First-principles data

[r2SCAN] Hf3TaFe8 [#160]: elastic tensor component C11 = 307 GPa, elastic tensor component C12 = 97.9 GPa, elastic tensor component C13 = 88.8 GPa, elastic tensor component C33 = 318 GPa, elastic tensor component C44 = 95.3 GPa, elastic tensor component C14 = -13.1 GPa
[r2SCAN] La5Rh2In [#140]: magnetic moment per atom = 0.16 μ_B/atom
[r2SCAN] Sr3Mg4Ge4 [#71]: Mg-site Vzz = -0.46 ×10²¹ V/m², asymmetry parameter of the electric field gradient at Mg = 0.91, unsigned quadrupole coupling constant (QCC) of Mg = 2.24 MHz, highest Mg NQR frequency = 0.599 MHz
[HSE06] Ni5O8 [#166]: calculated energy gap = 2.04 eV
[r2SCAN+rVV10] GeBr2F10 [P21/c]: phonon free energy Fph(50 K) = 54 meV atom⁻¹, phonon free energy Fph(100 K) = 50 meV atom⁻¹, phonon free energy Fph(200 K) = 36 meV atom⁻¹, phonon free energy Fph(298 K) = 12 meV atom⁻¹, phonon free energy Fph(600 K) = -97 meV atom⁻¹, phonon free energy Fph(1000 K) = -299 meV atom⁻¹
[HSE06] ZrAuCuIn [#216]: C44 = 68.27 GPa, Poisson's ratio νH in the Hill approximation = 0.359
[r2SCAN] Ba4AgIn [#123]: V/N = 46.5 A^3/atom
[r2SCAN] La3Rh2Ge3 [#63]: resistivity × MFP, worst axis = 57.4 ×10⁻¹⁶ Ω m²
[HSE06] Sb substituting for Si at the CoSi2(110)/Si(110) interface, 1.59×10¹⁴/cm² (remark: an idealized interface; the same calculation in r2SCAN failed its lab check): change in n-type Schottky barrier height (doped − undoped) = -0.16 eV
[rev-vdW-DF2] K3MgZnBiO6 [#5] (remark: doubtful: it includes the strain energy of another functional's geometry): formation energy = -1.71 eV atom⁻¹
[r2SCAN+rVV10] R-3m NaHF2(01-12) on P42/mnm SnO2(110), fit 3: work of separation = 1.15 J m⁻², closest atomic contact across the interface = 1.07 angstrom, interface dipole (ID) = -1.05 eV
[SOGGA] NaCdBi [#216]: speed of sound (longitudinal, polycrystalline) = 2.819 km s⁻¹, vt (polycrystal) = 1.484 km s⁻¹, Debye temperature from elastic constants = 161.0 K
[r2SCAN] CaGeO4 [#1]: largest atomic magnetic moment = 0.59 μB, magnetisation μ0M = 0.02 T
[HSE06] CuBe3GaO5 [#160]: calculated direct band gap = 3.83 eV
[r2SCAN+rVV10] K2ThBr6 [#14]: electron effective mass mn* (density of states) = 26 m_0, effective density of states in the conduction band at room temperature = 3.4e+21 cm^-3, energy separation to the next conduction band = 0.00 eV, valence-band hole effective mass = 7.2 m_0, hole DOS effective mass = 14 m_0, effective valence band density of states (300 K) = 1.3e+21 cm^-3
[r2SCAN] Sr4NiRh2C5 [#12]: Fermi-level density of states = 0.39 per eV per atom